First-principles data

AlIBr4 in C2; rev-vdW-DF2; volume of the unit cell (12 atoms) 425.9 Å³
VFe2B2 in P-4m2; r²SCAN; volume of the unit cell (Z = 4) 186.6 Å³
AlB7As8 in Imm2; PBE+D3(BJ); volume of the unit cell 591.4 Å³; number of atoms in the cell 32; volume per atom 18.48 Å³
Au2Cu3 in R-3m; GGA-PBEsol; volume of the unit cell (hexagonal axes) 209.6 Å³; number of formula units Z 3; volume per atom 13.97 Å³